PET-MAD-S 1.6 (machine-learned potential) gives trigonal In1 N2 Sc1 (space group P3m1) a shear modulus (Hill average) of 47.29 GPa, a Young's modulus (Hill average) of 126.8 GPa, an elastic constant C11 of 221.3 GPa, an elastic constant C12 of 115.7 GPa, an elastic constant C13 of 106.0 GPa and an elastic constant C33 of 137.8 GPa.